First-principles data

A15 V3Au (space group Pm-3n, #223) | r²SCAN | relative change in magnetic moment per unit volumetric strain, (dM/M)/(dV/V): 3.14
LaPdO3 (space group R-3c) | r²SCAN | relative change in magnetic moment per unit volumetric strain, (dM/M)/(dV/V): 0.73 | K: 173 GPa
NiCr(PO4)2 (space group P21/m, #11) | r2SCAN+U | relative change in magnetic moment per unit volumetric strain, (dM/M)/(dV/V): -0.14 | K: 56.4 GPa
CrNiAl12 (space group Amm2, #38) | r²SCAN | relative change in magnetic moment per unit volumetric strain, (dM/M)/(dV/V): 10.3 | K: 103 GPa
Cs9AlO4 (space group I4/mcm, #140) | r2SCAN+rVV10 | relative change in magnetic moment per unit volumetric strain, (dM/M)/(dV/V): -0.19 | K: 3.8 GPa
V2NiPt3 (space group Pmm2) | r²SCAN | relative change in magnetic moment per unit volumetric strain, (dM/M)/(dV/V): 9.65 | K: 244 GPa
Cr6GaAs (space group R-3, #148) | r²SCAN | relative change in magnetic moment per unit volumetric strain, (dM/M)/(dV/V): 0.95 | K: 86.9 GPa
V2Co3Zn (space group P4/mmm, #123) | r²SCAN | relative change in magnetic moment per unit volumetric strain, (dM/M)/(dV/V): 1.07 | K: 189 GPa
ZrTi2ZnC (space group P4/mmm, #123) | r²SCAN | relative change in magnetic moment per unit volumetric strain, (dM/M)/(dV/V): 6.12 | K: 148 GPa
Zr2NiZn3 (space group P63/mmc, #194) | r²SCAN | relative change in magnetic moment per unit volumetric strain, (dM/M)/(dV/V): 1.78 | K: 123 GPa
Mn2ScZrS6 (space group R3, #146) | r²SCAN | relative change in magnetic moment per unit volumetric strain, (dM/M)/(dV/V): 0.19 | K: 83.0 GPa
MnRh3Al2 (space group P-3m1) | r²SCAN | relative change in magnetic moment per unit volumetric strain, (dM/M)/(dV/V): 0.34 | K: 202 GPa
MoPd5Zn4 (space group P4/mmm, #123) | r²SCAN | relative change in magnetic moment per unit volumetric strain, (dM/M)/(dV/V): 9.20 | K: 174 GPa
Zr6MnSi2 (space group P-62m, #189) | r²SCAN | relative change in magnetic moment per unit volumetric strain, (dM/M)/(dV/V): 1.87 | K: 109 GPa
Cr6GaGe (space group Pm-3, #200) | r²SCAN | relative change in magnetic moment per unit volumetric strain, (dM/M)/(dV/V): 2.57
Sc6RuIn2 (space group P-62m, #189) | r²SCAN | relative change in magnetic moment per unit volumetric strain, (dM/M)/(dV/V): -1.30 | K: 70.7 GPa